Simulation summary

- KLiAgF6 in P-31c: PET-MAD-S 1.6 (machine-learned potential) unit cell volume 278.6 Å³, number of formula units Z 2
- Ga2SbP in P-4m2: MACE-MPA-0 (machine-learned potential) unit cell volume 99.84 Å³, number of formula units Z 1